[DFT-LDA] Ti2YN3 (I4/mmm), +1% biaxial strain in the (001) plane (remark: doubtful: the average over energy may be far from the value at the Fermi level itself, and can even change the other way): N(E) within ~0.2 eV of EF = 0.420 states/eV per atom
[rVV10] ordered LiAlSe0.5Te1.5 (P3m1): N(E) within ~0.2 eV of EF = 0.955 states/eV per atom
[r2SCAN meta-GGA] InPd2Zr, thin film exposing the (110) face, about 9 Å thick, with Mg for the outermost In: N(E) within ~0.2 eV of EF = 0.615 states/eV per atom
[GGA-PBEsol] VNb2Ta2N5 (P-6m2): N(E) within ~0.2 eV of EF = 0.105 states/eV per atom